| compound | theory | separation work [J/m^2] | minimum interfacial distance [Å] | interface dipole barrier [eV] |
|---|---|---|---|---|
| hexagonal Si3N4(11-20)/hexagonal AlN(10-10) junction | r2SCAN+rVV10 | 1.78 | 1.60 | 2.76 |